First-principles data

| formula | space group | method | result |
|---|---|---|---|
| ErAu | Pm-3m | PBE0 | volume of the unit cell (2 atoms) 44.86 Å³ |
| zinc-blende SiGe | - | GGA-PBE | volume of the unit cell 176.8 Å³; number of formula units Z 4 |